With MACE-MPA-0 (machine-learned potential), we obtain for hexagonal V2Fe3Si (P63/mmc, No. 194) a volume of the unit cell of 142.7 Å³ and a number of formula units Z of 2.
Calculations on YRe3O12 (P63/m) with DFT-HSE06 yield a volume of the unit cell (32 atoms) of 552.3 Å³.
Calculations on monoclinic CoVO(PO4) (C2/c, No. 15) with r2SCAN+U yield a volume of the unit cell (Z = 4) of 353.9 Å³.
With BEEF-vdW, we obtain for cubic SrF2 (Fm-3m) a unit-cell volume (12 atoms) of 207.8 Å³ and a volume per atom of 17.31 Å³.
With DFT-r2SCAN, we obtain for hexagonal V2InC (P63/mmc, No. 194) a volume of the unit cell (8 atoms) of 105.9 Å³.
Calculations on KZnSb (F-43m) with r2SCAN+D3(BJ) yield a volume of the unit cell of 324.1 Å³, a number of formula units Z of 4 and a volume per atom of 27.01 Å³.
Calculations on rhombohedral BiGaSe2Te (R3m, No. 160) with PBE+D3(BJ) yield a unit-cell volume (hexagonal axes, Z = 3) of 398.9 Å³.
Calculations on Na2FeSn(PO4)3 (C2) with r2SCAN+U yield a cell volume of 959.1 Å³ and a number of atoms in the cell of 76.